DFT results

We ran r2SCAN+U on cobaltous chromate (space group Cmcm) and found that its bulk over shear modulus is 1.70, its longitudinal sound speed is 5.89 km/s, its transverse sound speed is 3.38 km/s, its mean sound speed is 3.76 km/s, its Debye temperature is 490 K and its minimum lattice thermal conductivity is 1.4 W/(m K).